Cu2MgO3 (Pmmn)
functional: Boltzmann equation in the hybrid HSE06
share of the lattice thermal conductivity that is tunnelling between modes at 300 K by the Boltzmann equation in HSE06: 2.08 %
mean width of the phonons, as a share of their frequency, in HSE06 at 300 K: 1.7 %

Sr₃SbBO₃ (P6₃/mmc, no. 194)
functional: Boltzmann equation in the hybrid HSE06
share of the lattice thermal conductivity that is tunnelling between modes at 300 K by the Boltzmann equation in HSE06: 5.87 %
ratio of the best direction's lattice thermal conductivity to the worst's at 300 K by the Boltzmann equation in HSE06: 1.02
lattice thermal conductivity in its worst direction at 300 K by the Boltzmann equation in HSE06: 2.53 W/(m K)
mean width of the phonons, as a share of their frequency, at 300 K by the Boltzmann equation in HSE06: 2.52 %
mean lattice thermal conductivity in HSE06 at 300 K: 2.56 W/(m K)